Computed values

HSE06 run on yttrium scandium telluride YScTe in P4/nmm, (100) facet, 12.6-Å-thick slab finished: calculated electronic band gap = 0.0 eV